Computed values

## IrSnTe4 (C2)
HSE06 results
remark: doubtful: it includes the strain energy of another functional's geometry
energy difference ΔE with respect to the C2/m ordered configuration: 8.429 meV per atom